Q: What does DFT (LDA) give for Bi2CuY (space group P4/nmm) (remark: doubtful)?
A: The density of states within about 0.2 eV of the Fermi level is 0.348 states/eV per atom.

Task: estimate the r2SCAN+rVV10 result for Fr4H2S (space group I-42d).
Answer: electrons per atom (filled shells, H 1s) 1.6, band centre from the valence band top (filled shells, H 1s) -0.81 eV, electrons per atom (filled shells, S 3p) 5.4 and band centre from the valence band top (filled shells, S 3p) -0.39 eV

Q: What does hybrid DFT (HSE06) give for a neutral La vacancy in La2Pd2In (space group P4/mbm) (30-atom cell, from the pure elements) (remark: doubtful: it includes the strain energy of another functional's geometry)?
A: The formation energy is 3.54 eV.

Task: estimate the r2SCAN+rVV10 result for PmCe3K4S8 (space group R-3m).
Answer: electron density of states mass 0.89 m_e, effective density of conduction states at 300 K 2.1e+19 per cm³, distance to the next conduction band of its spin 0.00 eV, distance to the conduction bottom of the other spin 0.11 eV, hole density of states mass 24 m_e and effective density of valence states at 300 K 2.9e+21 per cm³